Simulation summary

| crystal | symmetry | functional | highest pure quadrupole resonance frequency of V-51 [MHz] |
|---|---|---|---|
| Nb₂VRu₃ | Pmma | r2SCAN+rVV10 | 0.35 |